HISS run on La6As3P (Cm) finished: cell volume (20 atoms) = 669.6 Å³
GGA-PBEsol run on rhombohedral BiI3 (R-3, rhombohedral) finished: cell volume (hexagonal axes, 24 atoms) = 1037 Å³
DFT-LDA run on Cd4SeTe3 (Amm2, orthorhombic) finished: cell volume = 497.5 Å³, number of formula units Z = 2
r2SCAN+rVV10 run on Pt2SnTe2 (C2/m, monoclinic) finished: cell volume = 462.0 Å³, number of formula units Z = 4
r²SCAN run on Ag3Bi3AlS8 (R-3m, rhombohedral) finished: cell volume (hexagonal axes, 45 atoms) = 1002 Å³
GGA-PBEsol run on Ba2TiO3H (Immm, orthorhombic) finished: cell volume (Z = 2) = 207.3 Å³
r2SCAN+D3(BJ) run on MgGeO3 (P2_1/m, monoclinic) finished: cell volume = 118.8 Å³, number of atoms in the cell = 10
r2SCAN+rVV10 run on Na2Sn3Te6 (C2/m, monoclinic) finished: cell volume (22 atoms) = 704.7 Å³
GGA-PBEsol run on Cd4MgS3Se2 (Cm, monoclinic) finished: cell volume (20 atoms) = 513.7 Å³
GGA-PBEsol run on Ta3WMo2 (Amm2, orthorhombic) finished: cell volume = 197.0 Å³, number of atoms in the cell = 12, volume per atom = 16.42 Å³
r2SCAN+rVV10 run on Ni8Zn (P-1, triclinic) finished: cell volume (Z = 1) = 95.58 Å³
r²SCAN run on Zn2ZrO4 (Pc, monoclinic) finished: cell volume (Z = 10) = 812.7 Å³, volume per atom = 11.61 Å³